Compound & Space group & System & Theory & Remark & Defect formation energy [eV] \\
\hline
TiNbCN & P-1 & neutral Ti-on-Nb antisite, 32-atom cell, from the pure elements & r2SCAN & - & -1.15 \\
alpha-sodium manganese(III) oxide & - & neutral oxygen vacancy ($\mathrm{V_{O}}$), O-rich & r2SCAN+U & - & 4.37 \\
SnGe2Si7 & Cm & neutral F interstitial, 30-atom cell, from the pure elements & PBE & - & -1.79 \\
dicalcium nitride hydride & P$\bar{3}$m1, No. 164 & neutral hydrogen vacancy ($\mathrm{V_{H}}$), 36-atom cell, from the pure elements & MACE-MPA-0 (machine-learned potential) & - & 0.75 \\
SnSi$_3$Ge$_4$ & Pmm2, No. 25 & neutral silicon on the tin site ($\mathrm{Si_{Sn}}$), 32-atom cell, from the pure elements & PBEsol & - & -0.09 \\
W$_4$S$_7$Te & P3m1, No. 156 & neutral sulfur vacancy ($\mathrm{V_{S}}$) (site 3 of 7), 36-atom cell, from the pure elements & r2SCAN+D3(BJ) & - & 3.66 \\
Ag$_2$Al$_5$ & R$\bar{3}$m, No. 166 & neutral aluminum vacancy ($\mathrm{V_{Al}}$) (site 2 of 3), 28-atom cell, Ag-rich & PBE & doubtful: it includes the strain energy of another functional's geometry & 0.57 \\
NbReSi & P31m & neutral Si vacancy (6-fold site), 27-atom cell, from the pure elements & PBE & - & 1.45 \\
tetragonal PbTiO3 & P4mm & neutral O vacancy (1-fold site), 30-atom cell, from the pure elements & SevenNet-0 (machine-learned potential) & - & 4.85 \\
γ-In2Se3 & P61 & neutral Se vacancy (site 1 of 3), 30-atom cell, Se-rich & PET-MAD-S 1.6 (machine-learned potential) & - & 1.83 \\
Y$_4$AsO$_4$Cl & P2/m, No. 10 & neutral yttrium vacancy ($\mathrm{V_{Y}}$) (site 2 of 2), 30-atom cell, from the pure elements & MACE-MPA-0 (machine-learned potential) & - & 5.15 \\
Hf$_4$C$_3$N & Pm$\bar{3}$m, No. 221 & neutral hafnium vacancy ($\mathrm{V_{Hf}}$) (next to 6 C), 32-atom cell, from the pure elements & PBEsol & doubtful: it includes the strain energy of another functional's geometry & 8.71 \\